First-principles data

FeSc6 (Pnma, #62) was studied in r²SCAN, where its nearest neighbours (Sc–Fe) equals 2.46 Å.
A Te vacancy defect (Vac_Te) in chalcopyrite silver indium ditelluride was studied in HSE06 (remark: further charges may be stable), where its transition level above valence band (+2/0) equals 0.19 eV and its transition level below conduction band (+2/0) equals 0.80 eV.
Within r²SCAN, YTa7O19 (yttrium heptatantalate) (P-6c2, #188) is found to have a bulk over shear modulus of 3.55, a longitudinal sound speed of 5.78 km/s, a transverse sound speed of 2.62 km/s, a mean sound speed of 2.95 km/s, a Debye temperature of 380 K and a minimum lattice thermal conductivity of 1.1 W/(m K).
Within PBEsol, AlYLaMg (F-43m, #216) is found to have an energy of formation of -0.3 eV per atom.
InAlSb2 (P-4m2) was studied in r2SCAN+rVV10 and r2SCAN (remark: signs depend on the cell's orientation), where its piezoelectric stress coefficient (e15) equals 0.09 C/m² and its piezoelectric stress coefficient (e31) equals 0.08 C/m².
calcite-type indium orthoborate (at 300 K) was studied in r²SCAN, where its cubic forces at classical thermal displacements percent of harmonic equals 14, its four phonon percent of heat carrying phonons scattering equals 4 and its tunnelling percent of conductivity equals 2.
Within r²SCAN, CuPd3Ba3 (C2/m, #12) is found to have a mean Bader charge (Ba) of 1.16 e, a mean Bader charge (Pd) of -1.06 e and a mean Bader charge (Cu) of -0.29 e.
Within r²SCAN, Zn3La3Ge2SbO14 (P321, #150) is found to have a shear modulus of 38.8 GPa, a Young's modulus of 105 GPa, a Poisson ratio of 0.35, a density of 5.83 g/cm³, a hydrostatic bulk modulus of 116 GPa and a universal anisotropy index of 0.37.
Within r²SCAN, In7ZnBa2 (P-4m2, #115) is found to have a width of hyperbolic range of 0.00 eV and a mean interband ε2 from 800 to 2500 nm of 25.
SnNp2F11 (Ibam, #72) was studied in r2SCAN+U, where its states at the Fermi level per eV per atom of its element (Np 6d) equals 0.015, its states at the Fermi level per eV per atom of its element (Np 5f) equals 2.92, its states at the Fermi level per eV per atom of its element (Sn 5s) equals 0.010, its states at the Fermi level per eV per atom of its element (Sn 5p) equals 0.003 and its states at the Fermi level per eV per atom of its element (F 2p) equals 0.026.
V2TaO6 (P1, #1) was studied in r2SCAN+U, where its mean Bader basin volume (Ta) equals 10.0 Å³, its mean Bader basin volume (V) equals 7.6 Å³ and its mean Bader basin volume (O) equals 12.9 Å³.
SrZr2Pt2 (I4/mmm) was studied in r²SCAN, where its plasma frequency equals 3.48 eV, its rms Fermi velocity equals 4.52 ×10⁵ m/s, its resistivity times mean free path equals 19.7 ×10⁻¹⁶ Ω m², its lowest plasma frequency equals 3.33 eV, its highest plasma frequency equals 3.55 eV and its resistivity times mean free path along best axis equals 19.3 ×10⁻¹⁶ Ω m².
K3Mo2Cl9 (potassium nonachlorodimolybdate(III)) (P6_3/m, #176) was studied in HSE06, where its calculated band gap equals 3.6 eV.
CuCo5Sc6 (Immm, #71) was studied in r²SCAN, where its plasma frequency equals 4.31 eV, its rms Fermi velocity equals 5.34 ×10⁵ m/s, its resistivity times mean free path equals 15.3 ×10⁻¹⁶ Ω m², its lowest plasma frequency equals 4.15 eV, its highest plasma frequency equals 4.56 eV and its resistivity times mean free path along best axis equals 13.4 ×10⁻¹⁶ Ω m².
Within r2SCAN shifted to the HSE06 gap, Rb2CuAgH4 (Fddd) is found to have a calculated onset above band gap of 0.15 eV, an onset of direct absorption at 10 per μm of 3.25 eV, a direct absorption at 589 nm of 0.00 per μm and an efficiency of an ideal solar cell 0.5 μm thick by direct absorption of 9.1 %.
Within r2SCAN+U, V4Zn3CaO12 (P-1, #2) is found to have an electron mass (at 26° from the normal to the ab plane) of 2.6 m_e, an electron mass (at 18° from [1−1−1]) of 3.4 m_e and an electron mass (at 11° from [11−1]) of 7.5 m_e.